When CsRbBr2F2 in I4mm is calculated with r²SCAN+D3(BJ), the lowest optical phonon at the zone centre (negative if imaginary) is 35.10 cm⁻¹, the mean electronic relative permittivity is 2.751, the long-wavelength refractive index (mean over directions) is 1.659 and the birefringence (extraordinary less ordinary index) is 0.401.
We ran r2SCAN on LaNi₄P₂ in No. 136 and found that its mean Bader charge (La) is 1.49 e, its mean Bader charge (Ni) is 0.03 e and its mean Bader charge (P) is -0.81 e.
When Mg₂MnGa₃ in No. 63 is calculated with r2SCAN, the elastic constant (C11) is 101 GPa, the elastic constant (C12) is 40.1 GPa, the elastic constant (C13) is 37.0 GPa, the elastic constant (C22) is 135 GPa, the elastic constant (C23) is 19.2 GPa and the elastic constant (C33) is 140 GPa.
We ran r²SCAN+rVV10 on InI₂Br in No. 1 and found that its energy above hull is 8 meV/atom, its cohesive energy is 2.50 eV/atom, its density is 5.07 g/cm³ and its formation energy with spin-orbit coupling is -0.730 eV/atom.
We ran r²SCAN+rVV10 shifted to the HSE06 gap on RbAuH in No. 65 and found that its refractive index at 589 nm (along a) is 2.79, its refractive index at 589 nm (along b) is 2.20 and its refractive index at 589 nm (along c) is 2.36.
We ran r2SCAN on Ca₃Ag₂Ga₄ in No. 12 and found that its permittivity at 633 nm (ε1) is -11 and its permittivity at 633 nm (ε2) is 26.
When Sr₂CuZn₃ in No. 69 is calculated with r2SCAN, the plasma frequency is 5.18 eV, the rms Fermi velocity is 6.24 ×10⁵ m/s, the resistivity times mean free path is 12.6 ×10⁻¹⁶ Ω m², the lowest plasma frequency is 4.16 eV, the highest plasma frequency is 5.66 eV and the resistivity times mean free path along best axis is 11.0 ×10⁻¹⁶ Ω m².
We ran r²SCAN+rVV10 on the cubic rubidium fluoride (100)/rhombohedral barium titanate (112̄0) interface, lattice match 2 and found that its work of separation is 0.399 J/m², its shortest distance across is 2.63 Å and its interface dipole is -1.84 eV.
We ran r2SCAN on TiMo3Mn2B4 in Amm2 and found that its bulk modulus is 249 GPa.
When CuCoAs₂O₇ in No. 1 is calculated with r²SCAN+U, the gap slope with pressure is -27.4 meV/GPa, the calculated gap slope with log volume is 2.87 eV, the calculated least direct gap slope with log volume is 2.63 eV, the log moment slope with log volume is 0.20 and the hydrostatic bulk modulus is 105 GPa.
When Fe10O11F9 in Pm is calculated with r²SCAN+U, the net magnetic moment is 0.03 μB/atom.
We ran PBEsol on Pt₄Au₂InGa in No. 123 and found that its density of states within about 0.4 eV of the Fermi level is 0.309 states/eV per atom.
We ran r²SCAN+SOC on BaMg₂AgZn in No. 107 and found that its density of states within about 0.2 eV of the Fermi level is 0.684 states/eV per atom.
We ran r²SCAN+rVV10 on KPrTe₄ in No. 125 and found that its nearest neighbours (Te–Te) is 2.79 Å, its nearest neighbours (Pr–Te) is 3.29 Å and its nearest neighbours (K–Te) is 3.61 Å.
When Nb₂Au in No. 140 is calculated with PBEsol+DMFT, the largest lasting moment of a d shell in the paramagnet is 0.125 μB, the largest instantaneous moment of a d shell is 1.772 μB and the mass enhancement of the quasiparticles is 1.134.
When FrRbSnO₃ in No. 15 is calculated with r2SCAN, the calculated least direct gap is 2.53 eV, the calculated band gap with spin-orbit coupling is 2.46 eV and the calculated least direct gap with spin-orbit coupling is 2.50 eV.